DFT results

| crystal | symmetry | system | functional | cutoff frequency for 50% of the phonon heat transport [1/cm] | cutoff frequency for 90% of the phonon heat transport [1/cm] |
|---|---|---|---|---|---|
| orthorhombic CaZn₂WN₄ | Pmn2₁, No. 31 | T = 300 K | r²SCAN | 54 | 124 |
| hexagonal Ti₅Ge₃ | P6₃/mcm, No. 193 | T = 300 K | r²SCAN | 93 | 226 |
| rhombohedral CoBO₃ | R3̄c, No. 167 | T = 300 K | r²SCAN+U | 146 | 317 |
| Cu3AsSe2S2 | Fmm2 | at 300 K | r²SCAN | 35 | 80 |
| rhombohedral Ca₃Ni₃PdO₈ | R3̄m, No. 166 | T = 300 K | r²SCAN+U | 78 | 188 |
| Ba3SrTe4 | Cmmm | at 300 K | r²SCAN+rVV10 | 46 | 81 |
| RhSnS | P21/c | at 600 K | r²SCAN | 55 | 108 |
| monoclinic Ti(PO₄)F | C2/c, No. 15 | T = 300 K | r²SCAN | 85 | 289 |
| triclinic CaNiP₂O₇ | P1̄, No. 2 | T = 600 K | r²SCAN+U | 67 | 283 |
| monoclinic CaCrO(AsO₄) | C2/c, No. 15 | T = 300 K | r²SCAN+U | 74 | 296 |
| triclinic CuMgP₂O₇ | P1̄, No. 2 | T = 600 K | r²SCAN | 73 | 309 |
| rhombohedral NiCrF₆ | R3̄, No. 148 | T = 600 K | r²SCAN+U | 72 | 202 |
| olivine-type Mg2SiS4 | Pnma | at 600 K | r²SCAN | 68 | 173 |
| monoclinic La₂N₂S | C2/c, No. 15 | T = 300 K | r²SCAN | 52 | 208 |
| chalcopyrite CuGaS₂ | I4̄2d, No. 122 | T = 600 K | r²SCAN | 40 | 74 |
| τ-Co₂₃B₆ | - | T = 600 K | r²SCAN | 72 | 176 |
| monoclinic CuScSeS | C2/m, No. 12 | T = 300 K | r²SCAN | 40 | 102 |
| orthorhombic GePS | Pnna, No. 52 | T = 600 K | r²SCAN+rVV10 | 52 | 126 |
| monoclinic Sb₂AsSe₂ | C2/m, No. 12 | T = 600 K | r²SCAN+rVV10 | 30 | 82 |
| monoclinic BaCuInF₇ | C2/c, No. 15 | T = 300 K | r²SCAN | 42 | 146 |
| wurtzite ZnO | P63mc | at 300 K | r²SCAN | 74 | 158 |
| monoclinic La₄N₂Te₂Se | C2/m, No. 12 | T = 300 K | r²SCAN+rVV10 | 51 | 148 |
| Mn2PdO6 | C2/m | at 600 K | r²SCAN+U+rVV10 | 125 | 268 |
| monoclinic BiRuTe | P2₁/c, No. 14 | T = 300 K | r²SCAN | 46 | 91 |